Calculated properties

BaLaAlSe4 (P21/m)
functional: r2SCAN+rVV10 shifted to the HSE06 gap
refractive index at 589 nm (at 54° from c): 2.56
refractive index at 589 nm (along b): 2.58
refractive index at 589 nm (at 36° from a): 2.61

Rb₅Cs₂O₂Br₃ (I4/mmm, No. 139)
functional: r2SCAN+rVV10 shifted to the HSE06 gap
refractive index at 589 nm (across c): 1.69
refractive index at 589 nm (along c): 1.83

Rb₂AsI₅ (I4mm, No. 107)
functional: r2SCAN+rVV10 shifted to the HSE06 gap
refractive index at 589 nm (across c): 2.60
refractive index at 589 nm (along c): 2.09

Tl₃F₄ (R-3m, No. 166)
functional: r2SCAN shifted to the HSE06 gap
refractive index at 589 nm (across c): 1.85
refractive index at 589 nm (along c): 1.86

Mg₃Cu₂Si₄O₁₄ (C2/c, No. 15)
functional: r2SCAN shifted to the HSE06 gap
refractive index at 589 nm (along b): 1.95
refractive index at 589 nm (at 19° from a): 1.99
refractive index at 589 nm (at 16° from c): 2.13

HfCrCa₂O₆ (P2₁/c, No. 14)
functional: r2SCAN+U shifted to the HSE06 gap
refractive index at 589 nm (along b): 2.26
refractive index at 589 nm (at 9° from a): 2.35
refractive index at 589 nm (nearly perpendicular to the ab plane): 2.47

MoNd₂N₄ (Fddd, No. 70)
functional: r2SCAN shifted to the HSE06 gap
refractive index at 589 nm (along a): 2.86
refractive index at 589 nm (along b): 2.95
refractive index at 589 nm (along c): 2.75

Au₂AmS₄O₁₆ (C2/m, No. 12)
functional: r2SCAN shifted to the HSE06 gap
refractive index at 589 nm (at 40° from a): 2.36
refractive index at 589 nm (at 21° from c): 1.80
refractive index at 589 nm (along b): 2.76

C₈H₂₀Cl₄CuN₂O₄ (P2₁/c, No. 14)
functional: r2SCAN+rVV10 shifted to the HSE06 gap
refractive index at 589 nm (at 13° from a): 1.67
refractive index at 589 nm (along b): 1.69
refractive index at 589 nm (at 13° from c): 1.73

Bi₂(SO₄)₃ (bismuth sulfate) (C2/c, No. 15)
functional: r2SCAN shifted to the HSE06 gap with spin–orbit coupling
refractive index at 589 nm (at 52° from c): 1.73
refractive index at 589 nm (along b): 1.75
refractive index at 589 nm (at 16° from a): 1.75

SrCrSnP₃O₁₂ (R-3, No. 148)
functional: r2SCAN+U shifted to the HSE06 gap
refractive index at 589 nm (across c): 1.68
refractive index at 589 nm (along c): 1.70

Sr3CoTaO7 (Fmm2)
functional: r2SCAN+U shifted to the HSE06 gap
refractive index at 589 nm (along a): 2.24
refractive index at 589 nm (along b): 2.15
refractive index at 589 nm (along c): 2.09

CsBiMo2O8 (P-3)
functional: r2SCAN shifted to the HSE06 gap with spin–orbit coupling
refractive index at 589 nm (across c): 1.96
refractive index at 589 nm (along c): 1.95

Al₁₀Ge₂O₁₉ (Cmc2₁, No. 36)
functional: r2SCAN shifted to the HSE06 gap
refractive index at 589 nm (along a): 1.65
refractive index at 589 nm (along b): 1.66
refractive index at 589 nm (along c): 1.66

ThPbLi₂Se₄ (P2/m, No. 10)
functional: r2SCAN+rVV10 shifted to the HSE06 gap
refractive index at 589 nm (nearly perpendicular to the bc plane): 2.90
refractive index at 589 nm (along b): 3.05
refractive index at 589 nm (at 6° from c): 3.11

NiYRbS₃ (P2₁/m, No. 11)
functional: r2SCAN+rVV10 shifted to the HSE06 gap
refractive index at 589 nm (at 30° from a): 2.09
refractive index at 589 nm (at 49° from c): 2.50
refractive index at 589 nm (at 10° from b): 3.76